[r²SCAN] rhombohedral CdMo6S8 [R-3, rhombohedral]: permittivity at 633 nm (ε1) = 14, permittivity at 633 nm (ε2) = 15
[r²SCAN] orthorhombic Mg6In5Bi [Immm, orthorhombic]: permittivity at 633 nm (ε1) = -24, permittivity at 633 nm (ε2) = 21
[r²SCAN] cubic Nb2MoMn [Fm-3m, cubic]: permittivity at 633 nm (ε1) = 8.5, permittivity at 633 nm (ε2) = 28
[r²SCAN] orthorhombic YRuB2 [Pnma, orthorhombic]: permittivity at 633 nm (ε1) = 7.0, permittivity at 633 nm (ε2) = 23
[r²SCAN] cubic ZrCo3B [Pm-3m, cubic]: permittivity at 633 nm (ε1) = 11, permittivity at 633 nm (ε2) = 20
[r²SCAN] tetragonal Sc4Bi2O [I4/mmm, tetragonal]: permittivity at 633 nm (ε1) = 4.1, permittivity at 633 nm (ε2) = 8.2
[r²SCAN] orthorhombic RhPtZn6 [Pmm2, orthorhombic]: permittivity at 633 nm (ε1) = -8.4, permittivity at 633 nm (ε2) = 16
[r²SCAN] tetragonal YMgRh4Al2 [P4/mmm, tetragonal]: permittivity at 633 nm (ε1) = -1.5, permittivity at 633 nm (ε2) = 22
[r²SCAN] tetragonal Y4TiRh5 [P4/mmm, tetragonal]: permittivity at 633 nm (ε1) = -2.2, permittivity at 633 nm (ε2) = 11
[r²SCAN] cubic HfRuIrIn [F-43m, cubic]: permittivity at 633 nm (ε1) = 5.2, permittivity at 633 nm (ε2) = 26
[r²SCAN] orthorhombic NiZnGa [Amm2, orthorhombic]: permittivity at 633 nm (ε1) = -2.4, permittivity at 633 nm (ε2) = 8.7
[r²SCAN] tetragonal Zr5AuZn4 [P4/mmm, tetragonal]: permittivity at 633 nm (ε1) = 1.5, permittivity at 633 nm (ε2) = 24
[r²SCAN] Ga3Bi [P63/mmc]: permittivity at 633 nm (ε1) = -28, permittivity at 633 nm (ε2) = 31
[r²SCAN] orthorhombic BaAg2ZnIn [Imm2, orthorhombic]: permittivity at 633 nm (ε1) = -12, permittivity at 633 nm (ε2) = 11
[r²SCAN] tetragonal Ba2SnTaO6 [I4/m, tetragonal]: permittivity at 633 nm (ε1) = 2.6, permittivity at 633 nm (ε2) = 0.56
[r²SCAN] Hf3AuIn2 [P4/mmm]: permittivity at 633 nm (ε1) = -0.43, permittivity at 633 nm (ε2) = 13
[r²SCAN] cubic Hf4Ir7Ge6 [Im-3m, cubic]: permittivity at 633 nm (ε1) = 20, permittivity at 633 nm (ε2) = 16
[r²SCAN] monoclinic V6WMn2 [C2/m, monoclinic]: permittivity at 633 nm (ε1) = 1.1, permittivity at 633 nm (ε2) = 32
[r²SCAN] tetragonal ScTi2Ni2 [P4/mbm, tetragonal]: permittivity at 633 nm (ε1) = -0.32, permittivity at 633 nm (ε2) = 17
[r²SCAN] tetragonal BaPtAuZn2 [I4mm, tetragonal]: permittivity at 633 nm (ε1) = -11, permittivity at 633 nm (ε2) = 15
[r²SCAN] TaPd3Au [C2/m]: permittivity at 633 nm (ε1) = 7.9, permittivity at 633 nm (ε2) = 30
[r²SCAN] trigonal Y3SbP2 [P-3m1, trigonal]: permittivity at 633 nm (ε1) = 11, permittivity at 633 nm (ε2) = 11
[r²SCAN] tetragonal Hf2PdCu3Al2 [P-4m2, tetragonal]: permittivity at 633 nm (ε1) = -1.8, permittivity at 633 nm (ε2) = 16
[r²SCAN] tetragonal Zr2Cu2Zn [P4/mbm, tetragonal]: permittivity at 633 nm (ε1) = 0.71, permittivity at 633 nm (ε2) = 22